DFT results

Crystal  Symmetry  Method  Result
monoclinic Y2Mn3Fe  C2/m, monoclinic  DFT-PBE  calculated density 6.64 g cm⁻³; energy relative to competing phases 80 meV atom⁻¹; atomisation energy per atom 4.11 eV/atom; electronic density of states at the Fermi level N(EF) 1.04 per eV per atom
tetragonal LiZn2FeO4  I4/mmm, tetragonal  a learned potential, quasi-harmonic to first order, on a structure that the potential relaxed and DFT didn't  average linear thermal expansion coefficient at 300 K (machine-learning potential) 13.8 10⁻⁶/K; MLIP-predicted mode-averaged Gruneisen parameter at T = 300 K 1.93; thermal pressure coefficient at 300 K from a machine-learning potential 6.91 MPa/K; αa(300 K) from a machine-learned interatomic potential 8.9 10⁻⁶/K; b-axis CTE at 300 K (ML potential) 8.9 10⁻⁶/K; αc (300 K, MLIP) 23.6 10⁻⁶/K